Calculated properties

Formula	Symmetry	Theory	Result
Y$_{2}$IrSn$_{6}$	Cmmm	DFT-r2SCAN	intraband plasma frequency 4.29 eV; v$_{F}$,rms 6.70 ×10⁵ m/s; ρ$_{0}$ × λ 18.7 ×10⁻¹⁶ Ω m²; minimum unscreened plasma frequency 3.17 eV; maximum plasma energy ħω_p 5.24 eV; resistivity × MFP along the best axis 13.2 ×10⁻¹⁶ Ω m²
MgPtCuAl	F-43m	DFT-r2SCAN	intraband plasma frequency 8.07 eV; v$_{F}$,rms 11.4 ×10⁵ m/s; ρ$_{0}$ × λ 8.64 ×10⁻¹⁶ Ω m²
Sn$_{6}$Sb$_{2}$AsTe$_{3}$	C2/m	r²SCAN+rVV10	intraband plasma frequency 5.58 eV; v$_{F}$,rms 7.86 ×10⁵ m/s; ρ$_{0}$ × λ 13.6 ×10⁻¹⁶ Ω m²; minimum unscreened plasma frequency 5.11 eV; maximum plasma energy ħω_p 6.11 eV; resistivity × MFP along the best axis 11.8 ×10⁻¹⁶ Ω m²
La$_{6}$Rh$_{3}$C	P2$_{1}$/c	DFT-r2SCAN	intraband plasma frequency 1.95 eV; v$_{F}$,rms 2.41 ×10⁵ m/s; ρ$_{0}$ × λ 32.9 ×10⁻¹⁶ Ω m²; minimum unscreened plasma frequency 1.75 eV; maximum plasma energy ħω_p 2.23 eV; resistivity × MFP along the best axis 25.8 ×10⁻¹⁶ Ω m²
Ti$_{3}$Mn$_{2}$	P4/mmm	DFT-r2SCAN	intraband plasma frequency 4.19 eV; v$_{F}$,rms 3.14 ×10⁵ m/s; ρ$_{0}$ × λ 9.20 ×10⁻¹⁶ Ω m²; minimum unscreened plasma frequency 2.32 eV; maximum plasma energy ħω_p 4.86 eV; resistivity × MFP along the best axis 6.80 ×10⁻¹⁶ Ω m²
FeRh$_{5}$	C2/m	DFT-r2SCAN	intraband plasma frequency 5.56 eV; v$_{F}$,rms 3.94 ×10⁵ m/s; ρ$_{0}$ × λ 7.00 ×10⁻¹⁶ Ω m²; minimum unscreened plasma frequency 4.21 eV; maximum plasma energy ħω_p 7.08 eV; resistivity × MFP along the best axis 4.75 ×10⁻¹⁶ Ω m²
Y$_{2}$HfN$_{3}$	P-3m1	DFT-r2SCAN	intraband plasma frequency 5.17 eV; v$_{F}$,rms 8.79 ×10⁵ m/s; ρ$_{0}$ × λ 16.5 ×10⁻¹⁶ Ω m²; minimum unscreened plasma frequency 4.45 eV; maximum plasma energy ħω_p 5.49 eV; resistivity × MFP along the best axis 14.8 ×10⁻¹⁶ Ω m²
VCrNi$_{6}$	Amm2	DFT-r2SCAN	intraband plasma frequency 3.09 eV; v$_{F}$,rms 2.14 ×10⁵ m/s; ρ$_{0}$ × λ 12.1 ×10⁻¹⁶ Ω m²; minimum unscreened plasma frequency 2.87 eV; maximum plasma energy ħω_p 3.32 eV; resistivity × MFP along the best axis 10.3 ×10⁻¹⁶ Ω m²